Simulation summary

TaVIr2Ge2 in I-42d, no. 122
functional: DFT-r2SCAN
net moment per formula unit: 0.00 μB